## L11 CoPt in R3̄m
DFT (r2SCAN) results
real part of the dielectric function at 633 nm: -15
ε″(633 nm): 29

## monoclinic barium bismuthate in C2/m
DFT (r2SCAN) results
real part of the dielectric function at 633 nm: 1.6
ε″(633 nm): 5.3

## DyCu2Ge2 in I4/mmm
DFT (r2SCAN) results
real part of the dielectric function at 633 nm: -1.6
ε″(633 nm): 16

## tetragonal ordered BaIn₀.₅Ga₃.₅ in P4̄m2
DFT (r2SCAN) results
real part of the dielectric function at 633 nm: 0.29
ε″(633 nm): 26

## AlB2-type ThAl₂
DFT (r2SCAN) results
real part of the dielectric function at 633 nm: -3.9
ε″(633 nm): 24

## orthorhombic Ba₂MgIr₂Ga in Ibam
DFT (r2SCAN) results
real part of the dielectric function at 633 nm: 2.5
ε″(633 nm): 19

## orthorhombic Rh₂SnAs in Pmn2₁
DFT (r2SCAN) results
real part of the dielectric function at 633 nm: 7.5
ε″(633 nm): 21

## tetragonal HfZrPd₂Cu₂Ga₂ in P4̄m2
DFT (r2SCAN) results
real part of the dielectric function at 633 nm: 0.67
ε″(633 nm): 18

## antiperovskite Er₃InN
DFT (r2SCAN) results
real part of the dielectric function at 633 nm: 8.1
ε″(633 nm): 27

## monoclinic YMgAg₄ in C2/m
DFT (r2SCAN) results
real part of the dielectric function at 633 nm: -7.6
ε″(633 nm): 12

## tetragonal YRh₂Zn₂ in P4/mbm
DFT (r2SCAN) results
real part of the dielectric function at 633 nm: 3.6
ε″(633 nm): 18

## monoclinic BaAu₂Al₂ in C2/c
DFT (r2SCAN) results
real part of the dielectric function at 633 nm: -2.8
ε″(633 nm): 15

## Ti5CoZn4 in P4/mmm
DFT (r2SCAN) results
real part of the dielectric function at 633 nm: 2.0
ε″(633 nm): 20

## ScHfZr2O in P4/mmm
DFT (r2SCAN) results
real part of the dielectric function at 633 nm: -1.9
ε″(633 nm): 24

## orthorhombic TaNbV₂Ni₂ in Amm2
DFT (r2SCAN) results
real part of the dielectric function at 633 nm: -2.6
ε″(633 nm): 29

## hexagonal La₃Se₅ in P6₃/mcm
r2SCAN+rVV10 results
real part of the dielectric function at 633 nm: 8.1
ε″(633 nm): 0.75